Calculated properties

formula, space group, theory, result
CsCuUTe3, "Cmcm, no. 63", r2SCAN+rVV10, cell volume (Z = 4) 833.0 Å³
Zr5Hg4, "P63/mcm, no. 193", r2SCAN meta-GGA, unit-cell volume (18 atoms) 392.0 Å³
Pb2ScTaO6, P4/mmm, r2SCAN meta-GGA, cell volume V (Z = 1) 134.9 Å³
LuCuO2, "P63/mmc, no. 194", WC, unit cell volume (Z = 2) 115.2 Å³
Cs2Ga2As2O, "C2/m, no. 12", OFR2, cell volume (Z = 2) 361.9 Å³
MoFe3Si2, "P4/mmm, no. 123", r2SCAN meta-GGA, unit cell volume (6 atoms) 66.04 Å³; volume per atom 11.01 Å³
ZnInGaSnP4, "I-4, no. 82", HSE06+D3, unit cell volume (16 atoms) 351.5 Å³
BaLaAlGeO6, F-43m, HSE06 hybrid DFT, cell volume V (40 atoms) 454.4 Å³